Computed values

With HSE06, we obtain for KBiTe₂ (potassium bismuth telluride) in #166 a unit cell volume (hexagonal axes, Z = 3) of 443.2 Å³.
With PBE, we obtain for lithium digermanate (Li₂Ge₂O₅) in #37 a unit-cell volume of 476.1 Å³, a number of formula units Z of 4 and a volume per atom of 13.23 Å³.